## Ti₇In (P-6m2, #187)
DFT-r2SCAN results
magnetic moment per formula unit: 0.00 μB

## CeGaO3 (Pm-3m)
DFT-PBEsol results
remark: another spin order may be lower
magnetic moment per formula unit: 1.0 μB

## KUCuS3 (Cmcm)
AM05 results
magnetic moment per formula unit: 2.00 μB

## Li₂CdSiTe₂S₂ (C2, #5)
DFT-r2SCAN results
magnetic moment per formula unit: 0.00 μB

## MgPd4Al2Si (P4/mmm)
DFT-r2SCAN results
magnetic moment per formula unit: 0.00 μB

## hexagonal Laves phase Mn₂Co₃Ge
HSE12s results
magnetic moment per formula unit: 15.12 μB

## Mn₂Mo (Fmmm, #69)
DFT (LDA) results
remark: doubtful; another spin order may be lower
magnetic moment per formula unit: 3.43 μB

## Nb₂CrIr₉ (P4/mmm, #123)
DFT-r2SCAN results
magnetic moment per formula unit: 1.57 μB

## FeCu2Zn4 (I4/mmm)
DFT-PBEsol results
remark: another spin order may be lower
magnetic moment per formula unit: 2.07 μB

## Sc₅Co₄Pt (P4/mmm, #123)
PBEsol+SOC results
magnetic moment per formula unit: 1.29 μB

## MgZr8 (Cmcm)
DFT-r2SCAN results
magnetic moment per formula unit: 0.00 μB

## CaCu₃Rh₄O₁₂ (Im-3, #204)
DFT-r2SCAN results
magnetic moment per formula unit: 1.0 μB